Calculated properties

Task: estimate the HSE06+D3 result for C2H8N2 [P21/c] (at a pressure of 3 GPa).
Answer: electron effective mass 0.59 m_e

Q: What does r2SCAN+rVV10 give for Cs6Br5Cl [C2/m]?
A: The electron effective mass is 0.39 m_e.